## PaBa3O6 (No. 148)
r2SCAN results
Vzz(Ba): -5.54 ×10²¹ V/m²
EFG asymmetry parameter η at the Ba site: 0.49
magnitude of the Ba quadrupole coupling constant: 31.6 MHz
highest NQR transition frequency for Ba: 16.4 MHz